Simulation summary

Crystal; Space group; Method; Result
zinc-blende ZnS; F-43m, No. 216; WC; "unit-cell volume (8 atoms) 156.7 Å³; volume per atom 19.59 Å³"
Mg2STe; R3m; PBEsol; "unit cell volume (hexagonal axes) 330.5 Å³; number of atoms in the cell 12"